Simulation summary

Q: What does LDA give for CeB<sub>4</sub> in P4/mbm, No. 127?
A: The spin moment of Ce is 0.00 μB.

Q: What does RPBE give for CeTe<sub>3</sub> in Cmcm, No. 63 (remark: it relaxed far from the starting structure)?
A: The spin moment of Ce is 0.75 μB.